First-principles data

* RbH₅P₂O₈ (C2/c), p-type conduction: r²SCAN + SOC (remark: The holes are so heavy that they may hop rather than move in bands, which the calculation assumes) S (300 K, doping 1e+18 cm⁻³) 818 μV/K, S (300 K, doping 1e+19 cm⁻³) 620 μV/K, S (300 K, doping 1e+20 cm⁻³) 421 μV/K, S (300 K, doping 1e+21 cm⁻³) 220 μV/K
* Li5NbO5 (C2/m), holes: r²SCAN + SOC S (300 K, doping 1e+18 cm⁻³) 730 μV/K, S (300 K, doping 1e+19 cm⁻³) 531 μV/K, S (300 K, doping 1e+20 cm⁻³) 334 μV/K, S (300 K, doping 1e+21 cm⁻³) 148 μV/K